With r²SCAN+rVV10, we obtain for C10H10Cl3MnN2O [P-1, #2] a main component Vzz of the EFG tensor at Mn of -3.89 ×10²¹ V/m², a ηQ(Mn) of 0.38, a modulus of the manganese nuclear quadrupole coupling e²Qq/h of 31.1 MHz, a highest ν_NQR(Mn) of 9.07 MHz, a main component Vzz of the EFG tensor at O of -14.5 ×10²¹ V/m² and a ηQ(O) of 0.70. Calculations on Mo6NiTe6 [C2/m, #12] with r²SCAN+rVV10 yield a calculated E_gap of 0.00 eV. Calculations on RhSnSbO6 [P42nm] with r2SCAN yield an ab-plane hole mass of 5.4 m_e. With r²SCAN+rVV10 with HSE06 band edges, we obtain for SiO2(101) (P4_32_12) grown on monoclinic Gd3BiO3(100) (remark: 4f levels left out) a barrier height for holes going from SiO2 to Gd3BiO3 of -6.13 eV and a barrier height for electrons going from Gd3BiO3 to SiO2 of 0.84 eV. With PBEsol + SOC, we obtain for IrZr2Si2 [P4/mbm, #127] a TCR at room temperature of 0.38 % per K, a volume resistivity at 77 K of 11 μΩ cm, a resistivity of a 8 nm nanowire along the most favorable of the three axes at room temperature of 68 μΩ cm, an electronic mean free path λ at room temperature weighted by contribution to the current of 3.8 nm, a Drude scattering time τ at room temperature of 12 fs and an electronic thermal conductivity LσT at room temperature (Wiedemann–Franz) of 9.1 W/m-K. Calculations on InPdMn2 [F-43m, #216] with SevenNet-l3i5 (machine-learned potential) yield a bulk modulus of 109 GPa. With r²SCAN+rVV10, we obtain for Bi2Tl6Cs [P4/mmm, #123] a V/N of 34.5 A^3/atom. With RPA+ on HSE06's orbitals, we obtain for Fe_i diffusion in AlN (wurtzite, charge state +2) (remark: At the highest saddle the closed shell isn't the lowest electronic state; If the spin changes on the way, to 4 unpaired electrons, the barrier in r2SCAN could be as low as 1.30 eV; In HSE06 the form with 4 unpaired electrons is 0.10 eV lower, and its own barrier is 1.11 eV; If the spin changes on the way, to 2 unpaired electrons, the barrier in r2SCAN in the smaller cell could be as low as 1.97 eV; In earlier runs, with structures that HSE06 relaxed itself, its barrier was 3.36 eV, so r2SCAN's may not suit this or the later methods; this method missed its lab check) an activation energy for migration in the (0 0 1) plane of 3.50 eV. With r²SCAN+D3(BJ), we obtain for LuLa3O6 [P3m1, #156] (under uniaxial strain of +3.6% in the [0001] direction) a static k value of 24.7. Calculations on InAl4P4As [Imm2] with HSE06 yield a lattice parameter along the a axis of 3.952 Å, a lattice parameter b of 3.961 Å, a lattice parameter c of 28.02 Å, a volumetric mass density of 3.193 g/cc, an average nearest-neighbor distance ⟨dNN⟩ of 2.404 Å and a shortest nearest-neighbor distance of 2.376 Å. With r2SCAN, we obtain for V5GeB2 [I4/mcm, #140] an ε″ (interband, 3 eV) of 17 and an ε″ (interband, 5 eV) of 12. With r²SCAN+SOC, we obtain for Y3CaLi2S6 [C2/m, #12] a ΔEf of -2.23 eV per atom.